| crystal | symmetry | system | theory | Gd isomer shift relative to the SmPd3 source [mm/s] | quadrupole coupling eQV_zz at the Gd site [mm/s] | principal EFG component V_zz at the Gd site [×10²¹ V/m²] | electric field gradient asymmetry η at the gadolinium nucleus |
|---|---|---|---|---|---|---|---|
| Gd2Pd2O7 pyrochlore | - | 155Gd Mössbauer spectrum | r²SCAN | 0.50 | -8.88 | -20.2 | 0.00 |
| Ba2GdInSe5 | Cmc21 | 155Gd Mössbauer spectrum | r²SCAN+rVV10 | 0.50 | 1.50 | 3.42 | 0.76 |